Computed values

Na2CdO2 (space group P21/c), metal: Na by DFT-r2SCAN => reduction limit V_red (vs. Na) 0.80 V, gravimetric sodium storage capacity in the initial reduction step 141 mAh/g, oxidation potential vs. Na metal 1.78 V, Q_ox (first step, Na extraction) 70 mAh/g